First-principles data

- Bi2La4PS [#74]: r2SCAN+rVV10 L* 64, CIELAB a* -2, CIE 1976 b* coordinate -5, chroma (C*_ab) 5
- C9H24Ga2N2 [#13]: r2SCAN+rVV10 elastic modulus c44 6.7 GPa, elastic modulus c55 6.6 GPa, elastic modulus c66 4.6 GPa, elastic modulus c15 1.3 GPa, elastic modulus c25 -0.7 GPa, elastic modulus c35 -1.0 GPa
- Cd4BeS5 [I-4], at 300 K: r²SCAN cubic-to-harmonic force ratio in percent at classical thermal displacements 22, percent of heat-carrying phonon scattering due to four-phonon processes 13, tunnelling contribution as a percentage of thermal conductivity 2
- Cr2Ta2C3 [C2/m]: HSE (remark: without LO-TO splitting) top zone-centre optical mode 772 cm-1
- Mg2Ge3O8 [#12], vacancy on the O sublattice (V_O), Wyckoff position 8j (0.11, 0.23, 0.87): r2SCAN with HSE06 band edges (remark: further charges may be stable) (2+/0) charge transition level above the VBM 3.25 eV, (2+/0) charge transition level below the CBM 2.06 eV, (0/−) charge transition level above the VBM 5.30 eV, (0/−) charge transition level below the CBM 0.02 eV
- CeKRbCl6 [#163]: r2SCAN+rVV10 principal component of the electric field gradient at the rubidium site 2.21 ×10²¹ V/m², Rb-site field-gradient asymmetry parameter 0.00, absolute value of the nuclear quadrupole coupling constant of rubidium 7.13 MHz, highest ν_NQR(Rb) 3.57 MHz, principal component of the electric field gradient at the potassium site 0.86 ×10²¹ V/m², K-site field-gradient asymmetry parameter 0.00
- RuBi2O6 [#12]: r²SCAN principal component of the electric field gradient at the ruthenium site 13.8 ×10²¹ V/m², Ru-site field-gradient asymmetry parameter 0.86, absolute value of the nuclear quadrupole coupling constant of ruthenium 154 MHz, highest ν_NQR(Ru) 41.6 MHz
- InAlS2 [C2/c]: GGA-PBEsol electron band mass 0.19 m_0
- rubidium niobate (RbNbO3) [#160], at the lattice parameters of KNbO3: GGA-PBEsol (remark: without LO-TO splitting) top zone-centre optical mode 553 cm-1
- MoCs2I2Cl4 [#139]: r2SCAN+U+rVV10 VB1–VB2 splitting in the spin channel of the VBM 0.00 eV
- ordered Cd0.5Zn0.5Se [#160], vacancy on the Cd sublattice (V_Cd), in the growth regime where the defect forms most readily: r2SCAN+rVV10 with HSE06 band edges (remark: further charges may be stable) defect formation energy at the valence band maximum (q = +2) 1.71 eV, defect formation energy at the valence band maximum (q = 0) 2.01 eV, defect formation energy at the valence band maximum (q = -1) 2.09 eV, defect formation energy at the valence band maximum (q = -2) 3.00 eV
- V2O3F3 [#1]: r2SCAN+U ΔE_f -2.66 eV atom⁻¹